DFT results

DFT (LDA) gives trigonal NbSSe (P3̄m1) (P3̄m1 ordering, 12% unlike pairs) (remark: doubtful: it includes the strain energy of another functional's geometry) an energy relative to the P-3m1 order with 25% unlike pairs of -3.271 meV/atom.